{"formula": "TlSe-type InGaTe2", "sg": "I4/mcm, no. 140", "xc": "r2SCAN+rVV10", "LSPR quality factor −ε′/ε″ (λ = 1064 nm)": 0.00, "reflectance (1064 nm) [%]": 39, "visible light transmittance of a film 10 nm thick [%]": 24, "ΔR between polarizations at 1064 nm [points]": 1}